Simulation summary

Task: estimate the r²SCAN result for CaPdIn6 (No. 123).
Answer: reflectance (450 nm) 70 %, reflectance (550 nm) 68 %, reflectance (633 nm) 66 % and reflectance (650 nm) 65 %

Q: What does r²SCAN give for Chevrel phase CaMo6Se8?
A: The reflectance (450 nm) is 39 %, the reflectance (550 nm) is 44 %, the reflectance (633 nm) is 38 % and the reflectance (650 nm) is 38 %.

Q: What does r²SCAN give for YCuIn (No. 189)?
A: The reflectance (450 nm) is 47 %, the reflectance (550 nm) is 53 %, the reflectance (633 nm) is 51 % and the reflectance (650 nm) is 53 %.

Task: estimate the r²SCAN result for La4In2O (No. 139).
Answer: reflectance (450 nm) 47 %, reflectance (550 nm) 47 %, reflectance (633 nm) 50 % and reflectance (650 nm) 51 %

Q: What does r²SCAN give for Ag2ZnGa (Imm2)?
A: The reflectance (450 nm) is 74 %, the reflectance (550 nm) is 76 %, the reflectance (633 nm) is 72 % and the reflectance (650 nm) is 72 %.

Q: What does r²SCAN give for Sr2NiAuAs2 (P-6m2)?
A: The reflectance (450 nm) is 33 %, the reflectance (550 nm) is 37 %, the reflectance (633 nm) is 31 % and the reflectance (650 nm) is 31 %.

Q: What does r²SCAN+rVV10 give for CaLaN (No. 129)?
A: The reflectance (450 nm) is 20 %, the reflectance (550 nm) is 21 %, the reflectance (633 nm) is 43 % and the reflectance (650 nm) is 47 %.

Task: estimate the r²SCAN result for Nb3B3C (No. 63).
Answer: reflectance (450 nm) 57 %, reflectance (550 nm) 56 %, reflectance (633 nm) 58 % and reflectance (650 nm) 59 %

Q: What does r²SCAN give for Nb6IrGa (No. 200)?
A: The reflectance (450 nm) is 60 %, the reflectance (550 nm) is 64 %, the reflectance (633 nm) is 68 % and the reflectance (650 nm) is 69 %.

Q: What does r²SCAN give for Ca2TiIr4Si3 (No. 115)?
A: The reflectance (450 nm) is 43 %, the reflectance (550 nm) is 49 %, the reflectance (633 nm) is 51 % and the reflectance (650 nm) is 50 %.

Task: estimate the r²SCAN result for Ti2Rh2Au (No. 127).
Answer: reflectance (450 nm) 51 %, reflectance (550 nm) 53 %, reflectance (633 nm) 53 % and reflectance (650 nm) 52 %

Q: What does r²SCAN give for Ra2CeIrO6 (No. 225)?
A: The reflectance (450 nm) is 12 %, the reflectance (550 nm) is 14 %, the reflectance (633 nm) is 16 % and the reflectance (650 nm) is 18 %.

Task: estimate the r²SCAN result for ScAu2Zn2 (No. 139).
Answer: reflectance (450 nm) 56 %, reflectance (550 nm) 56 %, reflectance (633 nm) 64 % and reflectance (650 nm) 66 %

Task: estimate the r²SCAN result for MoP (No. 62).
Answer: reflectance (450 nm) 47 %, reflectance (550 nm) 50 %, reflectance (633 nm) 54 % and reflectance (650 nm) 55 %

Q: What does r²SCAN give for Pd7AuGe2 (No. 139)?
A: The reflectance (450 nm) is 50 %, the reflectance (550 nm) is 52 %, the reflectance (633 nm) is 58 % and the reflectance (650 nm) is 60 %.

Q: What does r²SCAN give for V3Ag (No. 65)?
A: The reflectance (450 nm) is 53 %, the reflectance (550 nm) is 56 %, the reflectance (633 nm) is 59 % and the reflectance (650 nm) is 60 %.